{"compound": "CuCa₂O₂F₂", "space_group": "I4/mmm", "method": "r2SCAN", "K/G": 1.96, "longitudinal wave velocity [km s⁻¹]": 6.91, "shear wave velocity [km s⁻¹]": 3.81, "mean sound speed [km s⁻¹]": 4.24, "T_D [K]": 546, "glass limit of κ_lat [W m-1 K-1]": 1.5}
{"compound": "hafnium palladium antimonide (HfPd₅Sb)", "space_group": "P4/mmm", "method": "r2SCAN", "remark": "metallic, and in good metals electrons carry most of the heat", "K/G": 3.07, "longitudinal wave velocity [km s⁻¹]": 4.42, "shear wave velocity [km s⁻¹]": 2.10, "mean sound speed [km s⁻¹]": 2.37, "T_D [K]": 272, "glass limit of κ_lat [W m-1 K-1]": 0.72}
{"compound": "titanium tin antimonide (TiSnSb)", "space_group": "Fddd", "method": "r2SCAN", "remark": "metallic, and in good metals electrons carry most of the heat", "K/G": 1.70, "longitudinal wave velocity [km s⁻¹]": 4.70, "shear wave velocity [km s⁻¹]": 2.70, "mean sound speed [km s⁻¹]": 3.00, "T_D [K]": 320, "glass limit of κ_lat [W m-1 K-1]": 0.72}
{"compound": "Ba-Pt-Bi compound BaPt₄Bi₁₂", "space_group": "Im-3", "method": "r²SCAN+rVV10", "remark": "metallic, and in good metals electrons carry most of the heat", "K/G": 4.10, "longitudinal wave velocity [km s⁻¹]": 2.94, "shear wave velocity [km s⁻¹]": 1.26, "mean sound speed [km s⁻¹]": 1.42, "T_D [K]": 138, "glass limit of κ_lat [W m-1 K-1]": 0.32}
{"compound": "MoSiP₃O₁₁", "space_group": "R-3c", "method": "r²SCAN+U", "K/G": 1.48, "longitudinal wave velocity [km s⁻¹]": 5.28, "shear wave velocity [km s⁻¹]": 3.15, "mean sound speed [km s⁻¹]": 3.49, "T_D [K]": 442, "glass limit of κ_lat [W m-1 K-1]": 1.2}
{"compound": "Rb₂GeS₃", "space_group": "C2/m", "method": "r²SCAN+rVV10", "K/G": 2.83, "longitudinal wave velocity [km s⁻¹]": 3.07, "shear wave velocity [km s⁻¹]": 1.50, "mean sound speed [km s⁻¹]": 1.69, "T_D [K]": 162, "glass limit of κ_lat [W m-1 K-1]": 0.35}
{"compound": "palladium iridium telluride (PdIrTe₄)", "space_group": "P2/m", "method": "r²SCAN+rVV10", "remark": "metallic, and in good metals electrons carry most of the heat", "K/G": 1.96, "longitudinal wave velocity [km s⁻¹]": 3.34, "shear wave velocity [km s⁻¹]": 1.84, "mean sound speed [km s⁻¹]": 2.05, "T_D [K]": 210, "glass limit of κ_lat [W m-1 K-1]": 0.46}
{"compound": "titanium vanadium sulfide (TiV₄S₈)", "space_group": "P6₃/mmc", "method": "r2SCAN", "K/G": 1.13, "longitudinal wave velocity [km s⁻¹]": 6.18, "shear wave velocity [km s⁻¹]": 3.94, "mean sound speed [km s⁻¹]": 4.33, "T_D [K]": 505, "glass limit of κ_lat [W m-1 K-1]": 1.2}